First-principles data

## Lu11Ag9F42 (space group P-6)
hybrid DFT (HSE06) results
ΔE_f: -3.31 eV per atom

## AlB3N4 (space group P-43m)
DFT (PBEsol) results
ΔE_f: -1.12 eV per atom

## ZnCr2TeSe3 (space group R-3m)
DFT (PBEsol) results
ΔE_f: -0.43 eV per atom

## NaSiBO4 (space group I-4)
DFT (r2SCAN) results
ΔE_f: -2.73 eV per atom

## TaNbGe (space group P3m1)
DFT (r2SCAN) results
ΔE_f: 0.02 eV per atom

## TaZr2TiN4 (space group P4/mmm)
RPBE results
ΔE_f: -1.53 eV per atom

## LiAgMnS2 (space group Fdd2)
BEEF-vdW results
ΔE_f: -0.73 eV per atom

## HT-Li3InBr6
optB86b-vdW results
ΔE_f: -1.27 eV per atom

## Rb2ZnTiO4 (space group Pc)
DFT (r2SCAN) results
ΔE_f: -2.37 eV per atom

## Mg3TiCu2 (space group P4/nmm)
DFT (r2SCAN) results
ΔE_f: -0.07 eV per atom

## Na5LiS3 (space group Imm2)
PET-OMat-S (machine-learned potential) results
ΔE_f: -1.10 eV per atom

## TiBO3 (space group C2/c)
DFT (PBE) results
ΔE_f: -2.55 eV per atom

## CsNaLu3F11 (space group P-6m2)
DFT (PBE) results
ΔE_f: -3.63 eV per atom

## UPt3 (space group Pm-3m)
DFT (r2SCAN) results
ΔE_f: -0.87 eV per atom

## BaRh5 (space group P6/mmm)
DFT (r2SCAN) results
ΔE_f: 0.04 eV per atom

## Ca7Tl3N2 (space group Cmmm)
DFT (r2SCAN) results
ΔE_f: -0.76 eV per atom

## K3OBr (space group Pm-3m)
r2SCAN+rVV10 results
ΔE_f: -1.52 eV per atom

## GdCu2Br5 (space group I4/m)
r2SCAN+rVV10 results
ΔE_f: -1.17 eV per atom

## ordered W0.5Mo0.5GeSi (space group P4mm)
DFT (r2SCAN) results
ΔE_f: -0.16 eV per atom

## CaPdZn (space group Pnma)
DFT (r2SCAN) results
ΔE_f: -0.65 eV per atom

## CdZr(BO3)2 (space group P312)
r2SCAN+rVV10 results
ΔE_f: -2.72 eV per atom

## La2AlVO6 (space group P21/c)
r2SCAN+U results
ΔE_f: -3.48 eV per atom

## ZnNiMn2O6 (space group R3)
DFT (PBE) results
ΔE_f: -1.45 eV per atom

## SnI2·2H2O (space group Fmm2)
rev-vdW-DF2 results
ΔE_f: -0.80 eV per atom